Calculated properties

Crystal & Space group & Case & Theory & Remark & Result \\
\hline
1L-α-In$_{2}$Se$_{3}$ (octahedral In down) contacted by Co (0001) & - & - & r2SCAN+rVV10 & the sheet didn't stay whole & work of separation without relaxation 2.10 J/m2; monolayer–substrate separation 2.11 Å; contact work function 5.13 eV; vacuum level shift on adding the 2D layer -0.632 eV \\
BaAg$_{2}$SnAs & I4mm & - & r2SCAN+rVV10 & - & ρλ product along the least favorable axis 29.0 ×10⁻¹⁶ Ω m² \\
TiSiC2 & R3m & - & DFT (PBEsol) & - & Debye characteristic temperature from elastic data 627.2 K \\
La$_{3}$AlVS$_{7}$ & P6$_{3}$ & (10$\bar{1}$0) face, S-terminated, with S and La beneath, from the bulk band edges & r2SCAN meta-GGA & - & surface ionization potential (IP) 4.80 eV \\
SnF$_{3}$ & C2/c & start: r²SCAN & GW (G₀W₀@r2SCAN) & - & calculated electronic band gap 6.87 eV \\
V$_{2}$Co$_{3}$Pt & Cmmm & - & r2SCAN meta-GGA & - & DOS at E$_{F}$ 0.68 per eV per atom \\
Pd$_{16}$B$_{3}$ & C2/c & - & r2SCAN meta-GGA & - & orbital-resolved DOS at E$_{F}$ for Pd 4d (eV⁻¹ per Pd atom) 0.29; orbital-resolved DOS at E$_{F}$ for B 2p (eV⁻¹ per B atom) 0.096 \\
Tl2CdInCl5 & Immm & - & r2SCAN+rVV10 & - & electron effective mass 0.63 m_0 \\
Sm$_{2}$SnS$_{5}$ & Pbam & - & r2SCAN meta-GGA & - & conduction-band Fröhlich electron–phonon coupling constant 0.568; e⁻ polaron binding energy 19 meV; electron effective mass including polaronic renormalisation 0.23 m_0; Fröhlich polaron coupling constant for holes 1.16; binding energy of the hole polaron 39 meV; m* (hole polaron) 1.1 m_0 \\
TaNi$_{2}$Se$_{3}$ (2L) & - & - & r2SCAN+rVV10 & - & layer-breathing force constant per unit area (K$_{z}$) 64.9 GPa/nm; shear stiffness K$_{s}$ 13.9 GPa/nm; vertical separation Δz from the lower layer's top atom to the upper layer's bottom atom 2.839 Å \\
Na3Mg2NpS6 & C2/m & - & r2SCAN meta-GGA & - & electric field gradient (EFG) V$_{zz}$ at magnesium nuclei 0.106 ×10²¹ V/m²; EFG asymmetry (Mg) 0.06; Mg NQCC (absolute value) 0.510 MHz; highest-frequency Mg NQR line 0.153 MHz \\
Y$_{3}$Zn$_{2}$Al$_{9}$ & Immm & - & r2SCAN meta-GGA & - & ρλ product along the least favorable axis 25.1 ×10⁻¹⁶ Ω m² \\
ZrNiAl-type LaPdSn & - & (10$\bar{1}$0) face, terminated by half a layer of LaPdSn, with Sn beneath & r2SCAN meta-GGA & - & direction-averaged surface stress (tensile positive) 1.0 N/m \\
Co$_{7}$Ga & Fm$\bar{3}$m & tin atom occupying a gallium lattice site (SnGa), 1 in 4 & PBEsol+DMFT & - & long-time d-shell moment in the paramagnet (maximum over sites) 0.841 Bohr magnetons; largest instantaneous d-shell magnetic moment 1.655 Bohr magnetons \\
Hf3Fe4As4 & Pm & - & r2SCAN meta-GGA & - & per-atom electron population of the occupied Hf(5d) states 3.3; DOS-weighted average of E − E$_{F}$ over occupied Hf 5d states -3.14 eV; per-atom electron population of the occupied Fe(3d) states 6.8; DOS-weighted average of E − E$_{F}$ over occupied Fe 3d states -2.78 eV; per-atom electron population of the occupied As(4s) states 1.5; DOS-weighted average of E − E$_{F}$ over occupied As 4s states -12.33 eV \\
MnFe$_{5}$Ga$_{6}$ & Immm & - & PET-OMat-S (machine-learned potential) & not the ground state & Voigt–Reuss–Hill shear modulus 37.69 GPa; Young's modulus E in the Hill approximation 100.0 GPa; Poisson's ratio (Voigt–Reuss–Hill average) 0.327; polycrystalline longitudinal elastic wave velocity v$_{l}$ 4.268 km s⁻¹; polycrystalline shear wave velocity 2.165 km s⁻¹; Debye characteristic temperature from elastic data 307.7 K \\